Computed values

Compound, Space group, Method, Calculated VBM–CBM gap [eV]
Au2BiSn, "P-6m2, no. 187", r²SCAN, 0.00
Ba3ClI5, "Amm2, no. 38", HSE06, 3.91
Rb2Si3Cl14, P-42m, r2SCAN+rVV10, 4.29
Al3PSb2, "P3m1, no. 156", TPSS, 0.50